{"compound": "ZnCaAsCl", "space_group": "R-3m", "method": "r2SCAN+rVV10", "layer strain when freed [%]": -0.3, "layer spacing in the crystal [Å]": 12.51, "shortest contact between layers [Å]": 3.67}
{"compound": "TaTe5", "space_group": "Cmcm", "method": "r2SCAN+rVV10", "layer strain when freed [%]": 0.3, "layer spacing in the crystal [Å]": 7.14, "shortest contact between layers [Å]": 4.11}